Compound & Symmetry & Functional & Result \\
\hline
triclinic gallium ruthenium niobium oxide (GaRuNbO$_6$) & P$\bar{1}$ & r2SCAN & unit cell volume 191.3 Å³; number of formula units Z 2 \\
4H-SiC & P6$_3$mc & LDA & unit cell volume 81.72 Å³; number of atoms in the cell 8; volume per atom 10.22 Å³ \\
rhombohedral magnesium zinc oxide (MgZn$_5$O$_6$) & R3 & MACE-MPA-0+D3(BJ) (machine-learned potential) & unit cell volume (hexagonal axes, 36 atoms) 435.3 Å³ \\
triclinic (C$_3$H$_7$ON)(CH$_4$ON$_2$)$_3$ & P$\bar{1}$ & r2SCAN+rVV10 & unit cell volume (Z = 2) 636.5 Å³; volume per atom 8.840 Å³ \\
cubic Ga$_3$Zn intermetallic & Pm$\bar{3}$m & r2SCAN+rVV10 & unit cell volume 66.14 Å³; number of atoms in the cell 4 \\
orthorhombic HfZrGa intermetallic & Ima2 & PET-OMAD-S (machine-learned potential) & unit cell volume (Z = 4) 233.1 Å³ \\
tetragonal Sc$_5$Sn$_2$Bi intermetallic & I4/mcm & r2SCAN & unit cell volume 765.4 Å³; number of formula units Z 4 \\
WMoPt2 & Pmm2 & MACE-MPA-0 (machine-learned potential) & unit cell volume 61.17 Å³; number of formula units Z 1; volume per atom 15.29 Å³ \\
orthorhombic lithium beryllium fluoride (LiBeF$_3$) & Pbca & r2SCAN0 & unit cell volume (Z = 16) 728.8 Å³ \\
tetragonal lithium cobalt phosphide (LiCo$_2$P$_2$) & I4/mmm & SevenNet-l3i5 (machine-learned potential) & unit cell volume 122.8 Å³; number of atoms in the cell 10 \\
tetragonal Al$_2$BP$_2$As & I$\bar{4}$m2 & r2SCAN & unit cell volume (Z = 2) 216.9 Å³ \\
rhombohedral zinc lead selenide (ZnPbSe$_2$) & R$\bar{3}$m & PET-OMAD-S (machine-learned potential) & unit cell volume (hexagonal axes) 274.9 Å³; number of atoms in the cell 12 \\
tetragonal B$_2$NAs & P$\bar{4}$m2 & PBE & unit cell volume 38.70 Å³; number of atoms in the cell 4 \\
TiMoSeTe3 & P-6m2 & rev-vdW-DF2 & unit cell volume (Z = 2) 296.0 Å³ \\
Ac5Ir2O12 & C2/m & r2SCAN & unit cell volume (Z = 2) 637.6 Å³ \\
tetragonal UAsN & P4/nmm & PBEsol & unit cell volume 103.9 Å³; number of atoms in the cell 6 \\